{"compound": "monoclinic F3Gd2N", "space_group": "C2/m", "method": "DFT (r2SCAN)", "E_above_hull [meV atom⁻¹]": 0.0, "E_coh [eV atom⁻¹]": 6.12, "mass density [g/cm^3]": 7.39}
{"compound": "orthorhombic ClI3In4", "space_group": "Cmmm", "method": "r2SCAN+rVV10", "E_above_hull [meV atom⁻¹]": 82, "E_coh [eV atom⁻¹]": 2.59, "mass density [g/cm^3]": 4.74, "SOC-corrected formation energy [eV atom⁻¹]": -0.547}
{"compound": "orthorhombic Ag2BaGeSe4", "space_group": "I222", "method": "r2SCAN+rVV10", "E_above_hull [meV atom⁻¹]": 0.0, "E_coh [eV atom⁻¹]": 3.77, "mass density [g/cm^3]": 5.84, "expt.": "density 5.687 g/cm³ (orthorhombic, calculated from X-ray cell)"}
{"compound": "C8H5Cl2NO2S4", "space_group": "P-1", "method": "r2SCAN+rVV10", "E_above_hull [meV atom⁻¹]": 315, "E_coh [eV atom⁻¹]": 4.61, "mass density [g/cm^3]": 1.88}
{"compound": "tetragonal FeO4Y", "space_group": "I41/amd", "method": "r2SCAN+U", "E_above_hull [meV atom⁻¹]": 204, "mass density [g/cm^3]": 4.38}
{"compound": "monoclinic K3SbTb2Te6", "space_group": "C2/m", "method": "r2SCAN+rVV10", "remark": "4f levels left out", "E_above_hull [meV atom⁻¹]": 3, "mass density [g/cm^3]": 5.21, "SOC-corrected formation energy [eV atom⁻¹]": -1.295}
{"compound": "monoclinic Cl5CoRb2", "space_group": "P2/m", "method": "r2SCAN+U+rVV10", "E_above_hull [meV atom⁻¹]": 52, "mass density [g/cm^3]": 2.96}
{"compound": "triclinic FLiMnO4S", "space_group": "P-1", "method": "r2SCAN+U", "E_above_hull [meV atom⁻¹]": 9, "mass density [g/cm^3]": 3.09}
{"compound": "monoclinic F6Li3Ti", "space_group": "C2/c", "method": "r2SCAN+U", "E_above_hull [meV atom⁻¹]": 2, "mass density [g/cm^3]": 2.92}
{"compound": "monoclinic Cu3Ga2O18Se6", "space_group": "P21/c", "method": "DFT (r2SCAN)", "E_above_hull [meV atom⁻¹]": 0.0, "E_coh [eV atom⁻¹]": 3.90, "mass density [g/cm^3]": 4.77}
{"compound": "trigonal Br6CaRbY", "space_group": "P-31c", "method": "r2SCAN+rVV10", "E_above_hull [meV atom⁻¹]": 14, "E_coh [eV atom⁻¹]": 3.98, "mass density [g/cm^3]": 3.44}
{"compound": "triclinic C17H8Br2F4O2", "space_group": "P-1", "method": "r2SCAN+rVV10", "E_above_hull [meV atom⁻¹]": 319, "E_coh [eV atom⁻¹]": 5.21, "mass density [g/cm^3]": 2.14}
{"compound": "tetragonal CmSF", "space_group": "P4/nmm", "method": "DFT (r2SCAN)", "E_above_hull [meV atom⁻¹]": 0.0, "E_coh [eV atom⁻¹]": 5.74, "mass density [g/cm^3]": 9.39, "M_tot [μB per formula unit]": 0.00, "SOC-corrected formation energy [eV atom⁻¹]": -3.174}
{"compound": "triclinic C8H18Cu3N12O6S2", "space_group": "P-1", "method": "r2SCAN+rVV10", "E_above_hull [meV atom⁻¹]": 371, "E_coh [eV atom⁻¹]": 4.17, "mass density [g/cm^3]": 1.99}
{"compound": "monoclinic S4TbTl2Tm", "space_group": "P2/m", "method": "r2SCAN+rVV10", "remark": "4f levels left out", "E_above_hull [meV atom⁻¹]": 2, "mass density [g/cm^3]": 7.07, "SOC-corrected formation energy [eV atom⁻¹]": -1.701}
{"compound": "triclinic C12H22Cl2CoN2O12", "space_group": "P-1", "method": "r2SCAN+U+rVV10", "E_above_hull [meV atom⁻¹]": 154, "mass density [g/cm^3]": 1.73}